Computed values

Ba3CaS4 in Pm-3m; PBEsol; energy relative to the P4/mmm order 16.25 meV/atom